Calculated properties

| Crystal | Symmetry | Theory | Result |
|---|---|---|---|
| Ag-Cu-In compound Ag4CuIn | P4/mmm | r2SCAN+D3(BJ) | unit-cell volume (Z = 1) 100.8 Å³ |
| Li5Ba4B30 | P4/m | GGA-PBEsol | unit cell volume 386.1 Å³; number of formula units Z 1 |
| BaMgPt | Pnma | r²SCAN | unit cell volume 321.4 Å³; number of atoms in the cell 12 |
| Rb2Zn(SeO3)2 | R-3m | r²SCAN | conventional cell volume (hexagonal axes, 33 atoms) 523.4 Å³ |
| BaPb3HF7 | Amm2 | SevenNet-0 (machine-learned potential) | cell volume 441.4 Å³; number of atoms in the cell 24 |
| Ni2RuPtAl4 | R-3m | r²SCAN | conventional cell volume (hexagonal axes) 309.1 Å³; number of formula units Z 3 |
| Cu2GeSe3 | Cmc21 | MACE-MPA-0 (machine-learned potential) | conventional cell volume 534.1 Å³; number of formula units Z 4; volume per atom 22.25 Å³ |
| AcMgSiBr | R-3m | vdW-DF2 | unit cell volume (hexagonal axes, Z = 6) 779.5 Å³ |